| Formula | Space group | Case | Theory | Remark | Result | experiment |
|---|---|---|---|---|---|---|
| Ca2In9Ga | P4/mmm | - | r²SCAN | - | ΔH_f -0.24 eV per atom | - |
| cubic Hf3N4 | I-43d | - | GGA-PBEsol | - | lowest q = 0 optical phonon frequency ν_opt (minus sign if imaginary) 102.7 1/cm; average lattice thermal conductivity at 300 K 10.76 W/m-K; average lattice thermal conductivity of the isotopically pure crystal at 300 K 10.85 W/m-K | - |
| MoNi₄Ru intermetallic | Cmcm, #63 | - | r²SCAN | - | N(E_F) 0.70 per eV per atom | - |
| YAg₂Zn₉ intermetallic | R3̄m, #166 | - | r²SCAN | - | ε_1 at 633 nm 1.1; Im(ε) at 633 nm 30 | - |
| B1 CdO | - | +2% biaxial strain in the (001) plane, other dimensions held | rev-vdW-DF2 | - | density of states N(E) averaged over approximately E_F ± 0.2 eV 0.254 states/eV per atom; mean Fermi velocity ⟨v_F⟩ 2.128 10⁵ m/s; strain energy E_s 8.889 meV atom⁻¹; average in-plane stress (σ_xx + σ_yy)/2 (tensile > 0) 5.285 GPa | - |
| Mn₂Ca₃Si₃O₁₂ | I4₁/a, #88 | at 300 K | r²SCAN+U | - | median free path ℓ of the phonons that carry heat 18 nm; median v_g of heat-carrying phonons 4.0 km/s; median τ of heat-carrying phonons 4.2 ps | - |
| defect chalcopyrite In₂ZnTe₄ | - | - | r²SCAN+rVV10 | - | calculated density 5.72 g/cm^3; formation energy with respect to competing phases -17 meV atom⁻¹; E_coh per atom 2.90 eV per atom | density = 5.83 g/cm³ (defect chalcopyrite) |
| scandium molybdenum aluminum carbide Sc₄Mo₂Al₃C₃ | C2/c, #15 | - | r²SCAN | - | Sc-3d N(E_F) per eV per Sc atom 0.46; Mo-4d N(E_F) per eV per Mo atom 0.74; Al-3p N(E_F) per eV per Al atom 0.30; C-2p N(E_F) per eV per C atom 0.13 | - |
| Fm-3m Pd(110) on P21/c Sr2B2O5(001) | - | - | r²SCAN+rVV10 | this method failed a lab check: work of separation | ideal work of separation (W_sep) 1.32 J/m^2 | - |
| strontium zinc titanium oxide SrZnTi₂O₆ | C2/c, #15 | (010) slab, outermost layer Zn, subsurface 2 O and Sr, from the bulk band edges | HSE | - | E_vac − E_CBM 1.78 eV | - |
| Cu3In2 | P-3m1 | - | MS1 | doubtful: it includes the strain energy of another functional's geometry | ΔH_f -0.01 eV per atom | - |
| Rh₃InGa₂ intermetallic | P4/mmm, #123 | - | r²SCAN | - | interband ε_2 at 0.5 eV 19; interband ε_2 at 0.75 eV 22; interband ε_2 at 1 eV 21; interband ε_2 at 1.25 eV 20; interband ε_2 at 1.5 eV 19; interband ε_2 at 2 eV 15 | - |